First-principles data

rhombohedral Ag$_3$SeO$_3$F$_3$ (R3) was studied in HSE06 + SOC, where its intrinsic conductivity per unit relaxation time (σ/τ) at T = 600 K equals 0.0015 ×10¹⁸ per Ω m s and its intrinsic conductivity per unit relaxation time (σ/τ) at T = 900 K equals 0.053 ×10¹⁸ per Ω m s.
orthorhombic magnesium mercury selenide (MgHg$_2$Se$_3$) (Imm2) was studied in HSE06 + SOC, where its intrinsic conductivity per unit relaxation time (σ/τ) at T = 600 K equals 0.00066 ×10¹⁸ per Ω m s and its intrinsic conductivity per unit relaxation time (σ/τ) at T = 900 K equals 0.022 ×10¹⁸ per Ω m s.
Within r2SCAN + SOC, orthorhombic molybdenum diphosphide (Cmc2$_1$) (remark: The undoped crystal's own electrons and holes change the coefficient by 10 μV/K or more up to 10²¹ per cm³ at 300 K, up to 10²¹ at 600 K and up to 10²¹ at 900 K, and the second set's often at heavier doping and lower temperature too. Those values, of which some even have their sign reversed, hang on the overlap, and on giving electrons and holes the same relaxation time. r2SCAN can close a real gap. HSE06 gives these bands no gap) is found to have an undoped electrical conductivity over relaxation time along the c axis at 300 K of 120 ×10¹⁸ per Ω m s, an undoped electrical conductivity over relaxation time along the c axis at 600 K of 120 ×10¹⁸ per Ω m s and an undoped electrical conductivity over relaxation time along the c axis at 900 K of 120 ×10¹⁸ per Ω m s.
Within HSE06 + SOC, gallium(III) arsenide is found to have an intrinsic conductivity per unit relaxation time (σ/τ) at T = 900 K of 0.0017 ×10¹⁸ per Ω m s.
orthorhombic sodium silver arsenide (Na$_2$AgAs) (Cmcm) was studied in r2SCAN + SOC (remark: The undoped crystal's own electrons and holes change the coefficient by 10 μV/K or more up to 10¹⁸ per cm³ at 900 K, and the second set's often at heavier doping and lower temperature too. Those values hang on the gap, and on giving electrons and holes the same relaxation time. r2SCAN usually makes a gap too narrow. HSE06 gives these bands a gap of 1.22 eV), where its conductivity-to-relaxation-time ratio (undoped, a direction, 600 K) equals 0.00024 ×10¹⁸ per Ω m s, its conductivity-to-relaxation-time ratio (undoped, a direction, 900 K) equals 0.012 ×10¹⁸ per Ω m s, its undoped electrical conductivity over relaxation time along the b axis at 600 K equals 0.00020 ×10¹⁸ per Ω m s, its undoped electrical conductivity over relaxation time along the b axis at 900 K equals 0.012 ×10¹⁸ per Ω m s, its undoped electrical conductivity over relaxation time along the c axis at 600 K equals 0.0011 ×10¹⁸ per Ω m s and its undoped electrical conductivity over relaxation time along the c axis at 900 K equals 0.055 ×10¹⁸ per Ω m s.
tetragonal ordered CdTe0.25Se0.25S0.5 (I-42m) was studied in HSE06 + SOC, where its conductivity-to-relaxation-time ratio (undoped, a direction, 900 K) equals 0.00055 ×10¹⁸ per Ω m s and its undoped electrical conductivity over relaxation time along the c axis at 900 K equals 0.00054 ×10¹⁸ per Ω m s.
Within HSE06 + SOC, tetragonal Ag$_2$Bi$_2$O$_2$SeS (P4mm) is found to have an intrinsic conductivity per unit relaxation time (σ/τ) at T = 600 K of 0.00070 ×10¹⁸ per Ω m s and an intrinsic conductivity per unit relaxation time (σ/τ) at T = 900 K of 0.027 ×10¹⁸ per Ω m s.
2H-calcium digermanide was studied in r2SCAN + SOC (remark: The undoped crystal's own electrons and holes change the coefficient by 10 μV/K or more up to 10²⁰ per cm³ at 300 K, up to 10²⁰ at 600 K and up to 10²⁰ at 900 K, and the second set's often at heavier doping and lower temperature too. Those values, of which some even have their sign reversed, hang on the overlap, and on giving electrons and holes the same relaxation time. r2SCAN can close a real gap. HSE06 gives these bands no gap), where its conductivity-to-relaxation-time ratio (undoped, a direction, 300 K) equals 48 ×10¹⁸ per Ω m s, its conductivity-to-relaxation-time ratio (undoped, a direction, 600 K) equals 50 ×10¹⁸ per Ω m s, its conductivity-to-relaxation-time ratio (undoped, a direction, 900 K) equals 54 ×10¹⁸ per Ω m s, its undoped electrical conductivity over relaxation time along the c axis at 300 K equals 41 ×10¹⁸ per Ω m s, its undoped electrical conductivity over relaxation time along the c axis at 600 K equals 42 ×10¹⁸ per Ω m s and its undoped electrical conductivity over relaxation time along the c axis at 900 K equals 45 ×10¹⁸ per Ω m s.
FeGa3 (P42/mnm) was studied in r2SCAN + SOC (remark: The undoped crystal's own electrons and holes change the coefficient by 10 μV/K or more up to 10¹⁹ per cm³ at 600 K and up to 10²⁰ at 900 K, and the second set's often at heavier doping and lower temperature too. Those values, of which some even have their sign reversed, hang on the gap, and on giving electrons and holes the same relaxation time. HSE06 gives these bands a gap of 0.94 eV), where its intrinsic conductivity per unit relaxation time (σ/τ) at T = 300 K equals 3.4e-05 ×10¹⁸ per Ω m s, its intrinsic conductivity per unit relaxation time (σ/τ) at T = 600 K equals 0.031 ×10¹⁸ per Ω m s and its intrinsic conductivity per unit relaxation time (σ/τ) at T = 900 K equals 0.36 ×10¹⁸ per Ω m s.
In3GaN4 (Cm) was studied in r2SCAN + SOC (remark: The undoped crystal's own electrons and holes change the coefficient by 10 μV/K or more up to 10¹⁹ per cm³ at 600 K and up to 10²⁰ at 900 K, and the second set's often at heavier doping and lower temperature too. Those values, of which some even have their sign reversed, hang on the gap, and on giving electrons and holes the same relaxation time. r2SCAN usually makes a gap too narrow. HSE06 gives these bands a gap of 1.02 eV), where its relaxation-time-normalized electrical conductivity of the undoped crystal along its most conductive axis at 300 K equals 0.0033 ×10¹⁸ per Ω m s, its relaxation-time-normalized electrical conductivity of the undoped crystal along its most conductive axis at 600 K equals 0.21 ×10¹⁸ per Ω m s, its relaxation-time-normalized electrical conductivity of the undoped crystal along its most conductive axis at 900 K equals 0.97 ×10¹⁸ per Ω m s, its undoped σ/τ along the second-best conducting axis at 300 K equals 0.0028 ×10¹⁸ per Ω m s, its undoped σ/τ along the second-best conducting axis at 600 K equals 0.20 ×10¹⁸ per Ω m s and its undoped σ/τ along the second-best conducting axis at 900 K equals 0.93 ×10¹⁸ per Ω m s.
Within HSE06 + SOC, cubic thorium ruthenium phosphide (ThRu$_4$P$_{12}$) (Im$\bar{3}$) is found to have an intrinsic conductivity per unit relaxation time (σ/τ) at T = 300 K of 0.0029 ×10¹⁸ per Ω m s, an intrinsic conductivity per unit relaxation time (σ/τ) at T = 600 K of 0.29 ×10¹⁸ per Ω m s and an intrinsic conductivity per unit relaxation time (σ/τ) at T = 900 K of 1.5 ×10¹⁸ per Ω m s.
tetragonal Ca$_4$BiSbO (I4mm) was studied in r2SCAN + SOC (remark: The undoped crystal's own electrons and holes change the coefficient by 10 μV/K or more up to 10¹⁸ per cm³ at 900 K, and the second set's often at heavier doping and lower temperature too. Those values hang on the gap, and on giving electrons and holes the same relaxation time. r2SCAN usually makes a gap too narrow. HSE06 gives these bands a gap of 1.09 eV), where its conductivity-to-relaxation-time ratio (undoped, a direction, 600 K) equals 0.0010 ×10¹⁸ per Ω m s, its conductivity-to-relaxation-time ratio (undoped, a direction, 900 K) equals 0.030 ×10¹⁸ per Ω m s, its undoped electrical conductivity over relaxation time along the c axis at 600 K equals 0.00030 ×10¹⁸ per Ω m s and its undoped electrical conductivity over relaxation time along the c axis at 900 K equals 0.0094 ×10¹⁸ per Ω m s.
SbSiTe3 (R-3) was studied in r2SCAN + SOC (remark: The undoped crystal's own electrons and holes change the coefficient by 10 μV/K or more up to 10¹⁸ per cm³ at 600 K and up to 10¹⁹ at 900 K, and the second set's often at heavier doping and lower temperature too. Those values hang on the gap, and on giving electrons and holes the same relaxation time. r2SCAN usually makes a gap too narrow. HSE06 gives these bands a gap of 0.66 eV), where its conductivity-to-relaxation-time ratio (undoped, a direction, 300 K) equals 6.9e-05 ×10¹⁸ per Ω m s, its conductivity-to-relaxation-time ratio (undoped, a direction, 600 K) equals 0.029 ×10¹⁸ per Ω m s, its conductivity-to-relaxation-time ratio (undoped, a direction, 900 K) equals 0.29 ×10¹⁸ per Ω m s, its undoped electrical conductivity over relaxation time along the c axis at 300 K equals 3.2e-05 ×10¹⁸ per Ω m s, its undoped electrical conductivity over relaxation time along the c axis at 600 K equals 0.013 ×10¹⁸ per Ω m s and its undoped electrical conductivity over relaxation time along the c axis at 900 K equals 0.15 ×10¹⁸ per Ω m s.
PtSiSb (Pbca) was studied in r2SCAN + SOC (remark: The undoped crystal's own electrons and holes change the coefficient by 10 μV/K or more up to 10¹⁸ per cm³ at 300 K, up to 10¹⁹ at 600 K and up to 10²⁰ at 900 K, and the second set's often at heavier doping and lower temperature too. Those values hang on the gap, and on giving electrons and holes the same relaxation time. HSE06 gives these bands a gap of 0.40 eV), where its conductivity-to-relaxation-time ratio (undoped, a direction, 300 K) equals 0.051 ×10¹⁸ per Ω m s, its conductivity-to-relaxation-time ratio (undoped, a direction, 600 K) equals 1.4 ×10¹⁸ per Ω m s, its conductivity-to-relaxation-time ratio (undoped, a direction, 900 K) equals 5.0 ×10¹⁸ per Ω m s, its undoped electrical conductivity over relaxation time along the b axis at 300 K equals 0.052 ×10¹⁸ per Ω m s, its undoped electrical conductivity over relaxation time along the b axis at 600 K equals 1.1 ×10¹⁸ per Ω m s and its undoped electrical conductivity over relaxation time along the b axis at 900 K equals 4.0 ×10¹⁸ per Ω m s.
Within r2SCAN + SOC, Ba2ZnBiSb (Cmc21) (remark: The undoped crystal's own electrons and holes change the coefficient by 10 μV/K or more up to 10¹⁸ per cm³ at 300 K, up to 10¹⁹ at 600 K and up to 10¹⁹ at 900 K, and the second set's often at heavier doping and lower temperature too. Those values, of which some even have their sign reversed, hang on the gap, and on giving electrons and holes the same relaxation time. r2SCAN usually makes a gap too narrow. HSE06 gives these bands a gap of 0.25 eV) is found to have a conductivity-to-relaxation-time ratio (undoped, a direction, 300 K) of 0.046 ×10¹⁸ per Ω m s, a conductivity-to-relaxation-time ratio (undoped, a direction, 600 K) of 0.48 ×10¹⁸ per Ω m s, a conductivity-to-relaxation-time ratio (undoped, a direction, 900 K) of 1.6 ×10¹⁸ per Ω m s, an undoped electrical conductivity over relaxation time along the b axis at 600 K of 0.44 ×10¹⁸ per Ω m s and an undoped electrical conductivity over relaxation time along the b axis at 900 K of 1.1 ×10¹⁸ per Ω m s.
Within r2SCAN + SOC, monoclinic AgInTeS (Cc) (remark: The undoped crystal's own electrons and holes change the coefficient by 10 μV/K or more up to 10¹⁹ per cm³ at 900 K, and the second set's often at heavier doping and lower temperature too. Those values, of which some even have their sign reversed, hang on the gap, and on giving electrons and holes the same relaxation time. r2SCAN usually makes a gap too narrow. HSE06 gives these bands a gap of 1.09 eV) is found to have a relaxation-time-normalized electrical conductivity of the undoped crystal along its most conductive axis at 600 K of 0.0079 ×10¹⁸ per Ω m s, a relaxation-time-normalized electrical conductivity of the undoped crystal along its most conductive axis at 900 K of 0.12 ×10¹⁸ per Ω m s, an undoped σ/τ along the second-best conducting axis at 600 K of 0.0067 ×10¹⁸ per Ω m s, an undoped σ/τ along the second-best conducting axis at 900 K of 0.10 ×10¹⁸ per Ω m s, an undoped conductivity-to-relaxation-time ratio in the third most conductive principal direction at 600 K of 0.0062 ×10¹⁸ per Ω m s and an undoped conductivity-to-relaxation-time ratio in the third most conductive principal direction at 900 K of 0.097 ×10¹⁸ per Ω m s.